Calculated properties

cubic Pd2TiIn (Fm-3m) was studied in PBE+D3, where its magnetic moment per formula unit equals 0.00 μB. Within r²SCAN+U, rhombohedral Mn2GeIrO6 (R3) is found to have a magnetic moment per formula unit of 9.0 μB. tetragonal NiPt2Fe (P4/mmm) was studied in HSE, where its magnetic moment per formula unit equals 5.65 μB. Within PBE0, KAlMo2O8 (P-3m1) is found to have a magnetic moment per formula unit of 0.00 μB. Within r²SCAN, tetragonal KFe2S2 (I4/mmm) is found to have a magnetic moment per formula unit of 0.00 μB. Within r²SCAN, SrCu4As2 (R-3m) is found to have a magnetic moment per formula unit of 0.00 μB. Within GGA-PBEsol, Ba(SCN)2 (Pnnm) is found to have a magnetic moment per formula unit of 0.00 μB. Within AM05, tetragonal NbVN2 (P4/mmm) (remark: doubtful; another spin order may be lower) is found to have a magnetic moment per formula unit of 0.51 μB.